Computed values

We ran PBE on Ga3Ni4Nb (space group P4/mmm) and found that its cell volume V (8 atoms) is 104.3 Å³.
When Co2Li4OF7 (space group Pc) is calculated with r2SCAN+U, the cell volume V is 286.7 Å³ and the number of formula units Z is 2.
We ran r2SCAN0 on filled skutterudite Ru4EuSb12 and found that its cell volume V is 793.2 Å³, its number of atoms in the cell is 34 and its volume per atom is 23.33 Å³.
When GaInLi2Se2Te2 (space group C2) is calculated with r2SCAN+rVV10, the cell volume V is 440.7 Å³ and the number of atoms in the cell is 16.
We ran rVV10 on Sn2CdO2Br2 (space group C2/m) and found that its cell volume V (Z = 2) is 323.6 Å³ and its volume per atom is 23.11 Å³.
We ran PBEsol on tetrataenite (FeNi) and found that its cell volume V (2 atoms) is 21.55 Å³.
When barium cobaltite (BaCoO3) (space group C2/c) is calculated with r2SCAN+U, the cell volume V is 267.0 Å³ and the number of formula units Z is 4.
When manganese tetrafluoride (MnF4) (space group I41md) is calculated with PBE, the cell volume V (20 atoms) is 245.2 Å³.